DFT results

Crystal; Symmetry; Functional; Shear modulus G [GPa]; Elastic modulus (E) [GPa]
Sc2Pd; No. 227; DFT (r2SCAN); 33; 89
MnFeO3; No. 73; r2SCAN+U; 81; 212